Calculated properties

Calculations on magnesium replacing germanium or silicon at the interface of Si0.5Ge0.5 grown on (001)-oriented germanium (sheet concentration of 0.78×10¹⁴ atoms/cm²) with DFT-r2SCAN (remark: the alloy is an ordered stand-in) yield a dopant segregation energy (interface minus Ge bulk) of 0.06 eV and a dopant energy at the interface relative to that in bulk Si0.5Ge0.5 of -0.40 eV.